Re$_2$TcO$_6$ (P$\bar{3}$1m, no. 162), (10$\bar{1}$1) face
functional: r²SCAN
surface energy σ: 1.65 J/m2

BaCuScSeS2 (Cmcm), (130) surface, ending in Cu over Ba
functional: r²SCAN
surface energy σ: 0.43 J/m2

Ga$_4$SbAs$_3$ (P$\bar{4}$3m, no. 215), (210) face
functional: r2SCAN+rVV10
surface energy σ: 0.99 J/m2

senarmontite (Sb$_2$O$_3$), (551) face
functional: r²SCAN
surface energy σ: 0.11 J/m2

Ir3Pt (P4/mmm), (110) surface, 7.7 Å film
functional: PBEsol
surface energy σ: 3.03 J/m2

MgCdSn2As4 (I-4), (101) surface
functional: r2SCAN+rVV10
remark: may be polar
surface energy σ: 0.84 J/m2

ZnCr$_2$F$_{12}$ (P$\bar{1}$, no. 2), (113) face
functional: r2SCAN+rVV10
surface energy σ: 0.26 J/m2

TmBi$_2$O$_4$Cl (P4/mmm, no. 123), (001) face
functional: r2SCAN+rVV10
remark: may be polar
surface energy σ: 1.22 J/m2

Zn$_2$Sn$_2$AsP$_3$ (C2, no. 5), (201) face
functional: r²SCAN
surface energy σ: 0.84 J/m2

PbTi$_3$O$_7$ (P2$_1$/m, no. 11), (001) face, top layer O, then O and Ti
functional: r²SCAN
surface energy σ: 0.91 J/m2

BaMg$_3$ (Fm$\bar{3}$m, no. 225), (110) face, thickness t = 22.0 Å
functional: PET-MAD-S 1.6 (machine-learned potential)
surface energy σ: 0.46 J/m2

AlSiS (R$\bar{3}$m, no. 166), (0001) face
functional: r²SCAN
surface energy σ: 0.03 J/m2

NF$_3$ (P6$_3$mc, no. 186), (0001) face
functional: r2SCAN+rVV10
surface energy σ: 0.09 J/m2

Sc$_2$CdO (R$\bar{3}$m, no. 166), (10$\bar{1}$7) face
functional: r²SCAN
surface energy σ: 1.27 J/m2

HoMoB$_4$ (Pbam, no. 55), (010) face
functional: r²SCAN
surface energy σ: 2.87 J/m2

Fe$_4$Al$_3$Ge (P4/mmm, no. 123), (110) face, top layer Fe$_4$Al$_3$Ge, then Fe$_4$Al$_3$Ge
functional: r²SCAN
surface energy σ: 1.26 J/m2

gahnite (ZnAl$_2$O$_4$), (100) face
functional: r²SCAN
surface energy σ: 1.71 J/m2

NaMg$_4$Pd$_5$ (P4/mmm, no. 123), (001) face
functional: PBEsol
surface energy σ: 0.61 J/m2

Zn$_2$SbN$_3$ (Cc, no. 9), (13$\bar{1}$) face
functional: r2SCAN+rVV10
remark: may be polar
surface energy σ: 1.73 J/m2

Ir$_5$Pt (Cmmm, no. 65), (100) face, thickness t = 3.8 Å
functional: HSE06
remark: doubtful: it includes the strain energy of another functional's geometry
surface energy σ: 3.04 J/m2

Cd2GaSbS2 (Cmc21), (110) surface
functional: r2SCAN+rVV10
surface energy σ: 0.52 J/m2

La2AgBiS5 (Pnma), (001) surface, ending in Ag over S
functional: r²SCAN
surface energy σ: 0.60 J/m2

InGaAs2 (I-42d), (001) surface, ending in half a plane of As over InGa
functional: r2SCAN+rVV10
surface energy σ: 1.00 J/m2

CuAl2-type FeSn$_2$, (110) face
functional: r²SCAN
surface energy σ: 0.78 J/m2

MnIr$_5$ (P2/m, no. 10), (001) face
functional: r²SCAN
surface energy σ: 2.13 J/m2

V$_5$Ga$_3$ (I$\bar{4}$m2, no. 119), (100) face, thickness t = 7.3 Å
functional: r2SCAN+SOC
remark: doubtful: it includes the strain energy of another functional's geometry
surface energy σ: 2.35 J/m2

MgPtIn (F$\bar{4}$3m, no. 216), (110) face
functional: r²SCAN
surface energy σ: 0.99 J/m2

Sr$_7$In$_3$N$_2$ (Cmmm, no. 65), (010) face
functional: r²SCAN
surface energy σ: 0.61 J/m2

Tm(SeO3)Cl (Pnma), (010) surface, ending in O over TmSeOCl
functional: r²SCAN
surface energy σ: 0.49 J/m2

hexagonal LaBr$_3$ (P6$_3$/m, no. 176), (10$\bar{1}$0) face, top layer Br, then Br and La
functional: r2SCAN+rVV10
surface energy σ: 0.23 J/m2

chalcopyrite ZnSnAs2 (I-42d), (110) surface
functional: r²SCAN
surface energy σ: 0.67 J/m2

InAlSe$_2$ (P$\bar{1}$, no. 2), (010) face, thickness t = 10.1 Å
functional: PBEsol
surface energy σ: 0.17 J/m2